First-principles data

We ran MACE-MPA-0 (machine-learned potential) on KY2NbO6 (space group C2/m) and found that its unit-cell volume (40 atoms) is 582.1 Å³.